Calculated properties

DFT (r2SCAN) gives Zn3FeTa2N6 [P21] a total magnetic moment per atom of 0.00 μB/atom. DFT (r2SCAN) predicts that La5Co2Sn [I4/mcm] has a DOS(E_F) (with SOC) of 0.64 per eV per atom. r2SCAN with HSE06 band edges predicts that Mg vacancy in BaMg5As4 [P-3m1] (site 2d at 1/3 2/3 0.66, in the growth that favours it most) (remark: further charges may be stable) has a formation energy (E_F = E_g/2) of 0.69 eV. r2SCAN+rVV10 predicts that KSrGeCl5 [C2/c] has an average volume per atom of 30.9 A^3/atom. r2SCAN+rVV10 predicts that Cs5Y6CuSe6S6 [P321] has a G-modulus of 20 GPa and a Young modulus of 50 GPa. r2SCAN+D3 predicts that h-YInO3 has an ion-clamped dielectric constant of 4.05. DFT (r2SCAN) gives Ca3Pt2Si4 [C2/m] a stiffness coefficient c11 of 114 GPa, a stiffness coefficient c12 of 62.3 GPa, a stiffness coefficient c13 of 65.6 GPa, a stiffness coefficient c22 of 179 GPa, a stiffness coefficient c23 of 71.9 GPa and a stiffness coefficient c33 of 136 GPa. r2SCAN+rVV10 with HSE06 band edges predicts that the B3 AlSb(100)/loellingite FeAs2(101) interface has a ΔE_v (AlSb relative to FeAs2) of 0.265 eV and a ΔE_c (AlSb relative to FeAs2) of 0.496 eV. r2SCAN+rVV10 predicts that KEuGeS4 [P21] has a heat of formation of -1.31 eV/atom. DFT (r2SCAN) predicts that LiPd7 [Fm-3m] (remark: the magnetic order is undecided) has a maximum local magnetic moment of 0.25 Bohr magnetons, a μ_0M of 0.16 T, a magnitude of the spin polarization at the Fermi level of 21 % and an E(lowest non-FM order) − E(FM) of 2 meV per magnetic atom. DFT (r2SCAN) predicts that Zr6Sb2P [P-62m] has a G-modulus of 55.1 GPa, a Young modulus of 144 GPa, a Poisson ratio of 0.31, a density ρ of 7.12 g/cm^3, a bulk modulus (K) of 126 GPa and a universal elastic anisotropy index of 0.32. DFT (r2SCAN) predicts that Rh2InGa [P4/mmm] has a Ga 4s electron count per atom (filled states) of 1.0, a centre of gravity of the occupied Ga 4s states with respect to the Fermi energy of -7.68 eV, a Ga 4p electron count per atom (filled states) of 2.0 and a centre of gravity of the occupied Ga 4p states with respect to the Fermi energy of -4.34 eV. DFT (r2SCAN) predicts that BaGa2Ge2O8 [P21/c] has a Pugh ratio (K/G) of 2.43, a longitudinal sound velocity v_L of 4.75 km/s, a speed of sound (transverse waves) of 2.45 km/s, an average acoustic velocity of 2.74 km/s, a θ_D of 325 K and an amorphous limit of the lattice thermal conductivity of 0.85 W/m·K. DFT (r2SCAN) predicts that Zr2CoNi [Amm2] has a stiffness coefficient c44 of 6.2 GPa, a stiffness coefficient c55 of 64.9 GPa and a stiffness coefficient c66 of 64.7 GPa. hybrid DFT (HSE06) predicts that LaLiCdAs2 [P3m1] (+0.75% (0001) biaxial strain) has a computed band-gap energy of 1.34 eV. DFT (r2SCAN) predicts that Y2RhPt3Al4 [P-4m2] has an unscreened Drude ħω_p of 4.29 eV, a smallest principal Drude plasma energy ħω_p of 3.48 eV, an energy of the lowest plasmon mode of 15.94 eV, a −ε′/ε″ (633 nm) of 0.40, a solar absorptivity of the opaque material of 38 % and a visible light transmittance of a 10 nm film of 33 %.